We ran PBEsol on tetragonal YPt2GaGe [P4/nmm, #129] and found that its volume of the conventional unit cell is 180.3 Å³, its number of formula units Z is 2 and its volume per atom is 18.03 Å³. When rhombohedral SrBi2Al2O7 [R32, #155] is calculated with MS-PBEl, the volume of the conventional unit cell (hexagonal axes, 36 atoms) is 621.5 Å³.